DFT results

Within r²SCAN, W2VNb5 (space group I4/mmm) is found to have a log moment slope with log volume of 4.97 and a hydrostatic bulk modulus of 188 GPa.
Within r²SCAN, Fe3MnW2 (space group P6_3/mmc) is found to have a log moment slope with log volume of 2.12 and a hydrostatic bulk modulus of 223 GPa.